formula, space group, system, theory, remark, result
orthorhombic strontium nickel silicide (Sr3Ni3Si7), "Amm2, orthorhombic", -, r2SCAN, -, electronic density of states at the Fermi level N(EF) 0.34 per eV per atom
hexagonal lutetium cobalt boride (LuCo3B2), "P6/mmm, hexagonal", -, r2SCAN, -, Fermi-level DOS projected onto Lu 5d orbitals (per eV per Lu atom) 0.19; Fermi-level DOS projected onto Lu 4f orbitals (per eV per Lu atom) 0.007; Fermi-level DOS projected onto Co 3d orbitals (per eV per Co atom) 0.45; Fermi-level DOS projected onto B 2p orbitals (per eV per B atom) 0.19
tetragonal magnesium phosphide (MgP2), "P4_32_12, tetragonal", "vacancy on the phosphorus sublattice, 8b (0.02, 0.02, 0.63)", r2SCAN with HSE06 band edges, -, trap level Et − Ev (1+/0) 1.13 eV; donor ionization energy (1+/0) 1.02 eV; acceptor ionization energy (0/1-) 1.27 eV; trap depth Ec − Et (0/1-) 0.89 eV
trigonal Sn3HfS3Se5, "P3m1, trigonal", uniaxially strained by +1% along [11-20], r2SCAN+D3(BJ), -, wavenumber of the lowest-lying optical phonon at the Brillouin zone centre (negative if imaginary) 14.37 1/cm
Zr2Rh2Al, Immm, -, r2SCAN, -, mean atoms-in-molecules (AIM) charge on Zr 1.55 e; mean atoms-in-molecules (AIM) charge on Rh -2.24 e; mean atoms-in-molecules (AIM) charge on Al 1.38 e
PdF2-type zinc fluoride, -, -, r2SCAN, -, mean atoms-in-molecules (AIM) charge on Zn 1.53 e; mean atoms-in-molecules (AIM) charge on F -0.77 e
L21 AlCo2Nb, -, -, PBEsol, without LO-TO splitting, highest-frequency Γ mode without LO–TO splitting 323 1/cm
cubic SrY2O4 (strontium yttrium oxide), "Fd-3m, cubic", "vacancy on the oxygen sublattice, at the chemical potential limit most favorable to the defect", r2SCAN with HSE06 band edges, further charges may be stable, "E_f(q = +2, EF = E_VBM) -5.71 eV; E_f(q = +1, EF = E_VBM) -3.17 eV; E_f(q = 0, EF = E_VBM) 0.82 eV"
monoclinic calcium magnesium nitride (CaMg5N4), "C2, monoclinic", -, r2SCAN, -, εs 13.8
tetragonal titanium vanadium nitride (TiVN2), "I4_1/amd, tetragonal", -, r2SCAN, -, direction-averaged CLTE at 300 K (full QHA with r2SCAN) 6.5 ×10⁻⁶ K⁻¹; percentage of the positive CTE contribution offset by negative-Grüneisen modes at 300 K (r2SCAN) 0.00 %
monoclinic BaSO3 (barium sulfite), "P2_1/m, monoclinic", constrained to the BaSeO3 lattice, HSE06, -, computed E_gap 5.91 eV
zinc-blende indium phosphide, "F-43m, cubic", sulfur on the phosphorus site complexed with a vacancy on the indium sublattice, r2SCAN, S_P–v_In(+4) can rearrange into a lower defect; the host may rearrange around S_P–v_In(+4); S_P–v_In(+1) can rearrange into a lower defect; S_P–v_In can rearrange into a lower defect; at or just beyond a band edge in HSE06, trap level Et − Ev (4+/1+) -0.45 eV
Fm-3m Al(100)/Ia-3 In2O3(110), -, -, r2SCAN+rVV10 with HSE06 band edges, this method failed a lab check: a barrier's change between two metals on one substrate, barrier height ΦBn -0.549 eV; barrier height ΦBp 3.15 eV
monoclinic Bi6TiO16P2, "C2, monoclinic", hole carriers, r2SCAN + spin-orbit coupling, "The holes are so heavy that they may hop rather than move in bands, which the calculation assumes", "S (900 K, doping 1e+18 cm⁻³) 839 μV/K; S (900 K, doping 1e+19 cm⁻³) 640 μV/K; S (900 K, doping 1e+20 cm⁻³) 442 μV/K; S (900 K, doping 1e+21 cm⁻³) 243 μV/K"
monoclinic barium zinc nickel fluoride (BaZnNiF7), "P2_1/c, monoclinic", -, r2SCAN+U, -, E_f -2.84 eV per atom
trigonal magnesium tin fluoride (Mg2SnF6), "P-31m, trigonal", at a temperature of 300 K, r2SCAN, -, lattice contribution to the thermal conductivity 2.3 W/m-K; lattice thermal conductivity κl in the absence of isotopic disorder 2.3 W/m-K; lattice contribution to the thermal conductivity with 100 nm grains 2.2 W/m-K; thermal diffusivity α (lattice only) 0.89 mm²/s; heat capacity at constant volume (Cv) 2.62 MJ/(m³ K); anharmonic phonon linewidth as a percentage of phonon frequency (weighted by heat capacity) 5.6
Ag2Cu3O6, P-1, -, HSE06, -, net magnetization 0.09 μB per atom
orthorhombic C3H10Mn2N2Se2, "Cmc2_1, orthorhombic", -, r2SCAN+rVV10, -, bulk modulus K 26 GPa
RbAuO2, Cmcm, -, r2SCAN, -, electron Fröhlich coupling constant 4.67; e⁻ polaron binding energy 148 meV; effective mass of the electron polaron 7.1 m_e; Fröhlich electron-phonon coupling parameter for holes 6.54; mean longitudinal optical phonon energy 30 meV
monoclinic indium gallium aluminum antimonide (In2GaAlSb4), "Cm, monoclinic", -, LAK, -, average electron effective mass 0.05 m_e
rhombohedral La2GeBr2, "R-3m, rhombohedral", -, r2SCAN+rVV10, -, average electron effective mass 0.48 m_e
YSiF7, P21, -, r2SCAN shifted to the HSE06 gap, -, index of refraction at 589 nm along a principal axis tilted 33° from a 1.43; RI at 589 nm (along b) 1.43; RI at 589 nm (45° from the c axis) 1.44
devitrite (Ca3Na2Si6O16), -, "vacancy on the calcium sublattice, 2i site, fractional coordinates 0.47, 0.62, 0.62, growth regime where this defect forms most readily", r2SCAN with HSE06 band edges, -, defect formation energy E^f for a mid-gap Fermi level 1.67 eV
triclinic CuMn2P2O8, "P-1, triclinic", -, r2SCAN + spin-orbit coupling, -, spin magnetization 0.68 T